First-principles data

Formula, Space group, System, Method, Result
Sr2SnGaSi, Pm, -, r²SCAN, lowest Γ-point phonon frequency excluding acoustic modes (imaginary reported as negative) 79.95 cm⁻¹
2H-gallium phosphide, -, -, GGA-PBEsol, lowest Γ-point phonon frequency excluding acoustic modes (imaginary reported as negative) 73.61 cm⁻¹
LiZnPO4, I-4, +1% uniaxial strain along [100], GGA-PBEsol, lowest Γ-point phonon frequency excluding acoustic modes (imaginary reported as negative) 166.1 cm⁻¹; ε∞ (isotropic average) 2.747; polarization-averaged long-wavelength refractive index 1.657
orthorhombic WY2N4, "Fddd, orthorhombic", -, PET-MAD-S 1.6+D3(BJ) (machine-learned potential), lowest Γ-point phonon frequency excluding acoustic modes (imaginary reported as negative) 87.96 cm⁻¹
orthorhombic W2Ti2C3, "Imm2, orthorhombic", -, GGA-PBEsol, lowest Γ-point phonon frequency excluding acoustic modes (imaginary reported as negative) 108.7 cm⁻¹; electron-phonon interaction constant lambda 0.474; electronic MFP λe (T = 300 K) 4.338 nm
tetragonal LaBaO2Cl, "P4mm, tetragonal", -, GGA-PBEsol, "lowest Γ-point phonon frequency excluding acoustic modes (imaginary reported as negative) 88.43 cm⁻¹; ε∞ (isotropic average) 3.468; lattice thermal conductivity at 300 K, averaged over x, y and z 5.124 W/(m·K); lattice thermal conductivity κ⊥ (normal to c) at 300 K 6.812 W/(m·K); lattice thermal conductivity parallel to c (300 K) 1.747 W/(m·K); average κL at 300 K (isotopically pure) 5.137 W/(m·K)"
Ba3Mn2O5, Immm, on the lattice of Ba3Cu2O5, CHGNet 0.3.0 (machine-learned potential), lowest Γ-point phonon frequency excluding acoustic modes (imaginary reported as negative) -58.46 cm⁻¹
PtS, P42/mmc, -, GGA-PBEsol, lowest Γ-point phonon frequency excluding acoustic modes (imaginary reported as negative) 107.7 cm⁻¹
Bi2Te3-type In2Te3, R-3m, "+4.5% uniaxial strain along [11-20], other dimensions held", r2SCAN+D3(BJ), lowest Γ-point phonon frequency excluding acoustic modes (imaginary reported as negative) -58.21 cm⁻¹
rhombohedral titanium nitride bromide, "R-3m, rhombohedral", "ε_[11-20] = -2%, uniaxial", MACE-MPA-0+D3(BJ) (machine-learned potential), lowest Γ-point phonon frequency excluding acoustic modes (imaginary reported as negative) 66.73 cm⁻¹
monoclinic Al4GeO8, "C2/m, monoclinic", -, MACE-MPA-0 (machine-learned potential), lowest Γ-point phonon frequency excluding acoustic modes (imaginary reported as negative) 156.9 cm⁻¹
tetragonal AlNiCo2, "P4/mmm, tetragonal", at 3 gigapascals, GGA-PBEsol, lowest Γ-point phonon frequency excluding acoustic modes (imaginary reported as negative) 193.7 cm⁻¹